r2SCAN gives ScHf3 in Imm2 a ρ × λ (worst axis) of 29.5 ×10⁻¹⁶ Ω m².
r2SCAN gives Cu5Ge2Sr in Immm a ρ × λ (worst axis) of 15.2 ×10⁻¹⁶ Ω m².
r2SCAN gives ordered Sr0.25Ca0.75Ag in Pmm2 a ρ × λ (worst axis) of 23.1 ×10⁻¹⁶ Ω m².
r2SCAN+rVV10 predicts that La8S3Se4Si in R-3m has a ρ × λ (worst axis) of 33.6 ×10⁻¹⁶ Ω m².